{"formula": "Li2NbP2O8", "sg": "Pnnm, orthorhombic", "xc": "DFT (r2SCAN)", "effective electron mass in the a direction [m0]": 2.6, "electron effective mass along b [m0]": 4.5, "c-axis electron effective mass [m0]": 5.8}